Simulation summary

WC run on Nb₆GaSn (Pm3̄) finished: mean density of states in a window of roughly ±0.4 eV centred on E_F = 1.187 states/eV per atom
PW91 run on Ni₂AuSn (Fm3̄m), neutral Ni-on-Sn antisite defect, 32-atom supercell, elemental reference states finished: formation enthalpy = 1.24 eV
r²SCAN linear response run on VOF (P2₁/c), transition: Néel finished: Curie-Weiss temperature from linear response = -82 K [lab value: VOF (rutile, P42/mnm): Curie-Weiss temperature = -10 K]
r²SCAN+rVV10 run on Ge2Sb2Te5 (R-3m) finished: E_f = -0.08 eV per atom [lab value: Ge2Sb2Te5 (layered tetradymite-like, P-3m1): formation enthalpy = -96.16 kJ/mol, or -0.1107 eV/atom (298 K, silver-saturated, extrapolated from 455-505 K, EMF of galvanic cells)]
r²SCAN run on β-Ga2Se3 (Cc) finished: mass density = 4.95 g/cm^3, energy relative to competing phases = -21 meV/atom, E_coh per atom = 3.36 eV per atom [lab value: Ga2Se3 (phase not stated): cohesive energy = 3.37 eV per atom (heats of formation)]
GGA-PBE run on t-ZrO₂, +3% strain along [110], no Poisson relaxation finished: electron effective mass = 0.78 m0
r²SCAN run on Zr₃CTe (Cmcm) finished: mass density = 7.28 g/cm^3, energy relative to competing phases = -20 meV/atom, E_coh per atom = 6.29 eV per atom, electronic density of states at the Fermi level N(E_F) = 0.29 per eV per atom
r²SCAN run on NbRuPd₂ (P4/mmm) finished: mass density = 11.30 g/cm^3, E_coh per atom = 5.53 eV per atom, electronic density of states at the Fermi level N(E_F) = 0.83 per eV per atom
r²SCAN+rVV10 run on Rb₂SmTiSe₄ (R3̄m) finished: mass density = 4.96 g/cm^3, energy relative to competing phases = 59 meV/atom
PBEsol, fully quasi-harmonic run on PrPaB₄C₄ (P4/m) finished: PBEsol orientation-averaged coefficient of linear thermal expansion α at 300 K in the full quasiharmonic approximation = 5.0 ppm/°C
vdW-DF3-opt2 run on cubic CdTe finished: magnetization M = 0.00 μB per atom
VASP (PBEsol with hybrid band edges) run on Be-doped GaAs (10^18.2 cm⁻³) grown at 600 °C with an anion share of 0.35 finished: log10 of the free hole concentration p in cm⁻³ = 18.20, acceptor level E_A = 0.0202 eV, log10(compensating charge concentration [cm^-3]) = 12.26, thermodynamic supersaturation = -0.382 eV